First-principles data

At the PBEsol level, CaGe₃La (Fmmm) (wavelength: 555, thickness: 200) shows a color coordinate b* of -2, a C* (CIE L*C*h) of 2, a solar absorptivity of a planar surface of 51 %, a visible light transmittance of a film 200 nm thick of 0.00 %, a width of the spectral range with hyperbolic behavior of 0.00 eV and a ΔR between polarizations at 555 nm of 11 points.